Simulation summary

DFT-PBE predicts that B$_2$Hf$_4$O$_{11}$ in #1 has a unit cell volume of 223.6 Å³ and a number of atoms in the cell of 17. DFT-PBEsol gives AgBa$_2$NiSb$_2$ in #187 a unit cell volume of 173.6 Å³ and a number of atoms in the cell of 6. r2SCAN+rVV10 predicts that Cl$_2$Tl in #88 has a unit-cell volume (24 atoms) of 732.7 Å³. DFT-r2SCAN gives O$_6$Ta$_2$V in #136 a volume of the unit cell of 207.4 Å³, a number of formula units Z of 2 and a volume per atom of 11.52 Å³.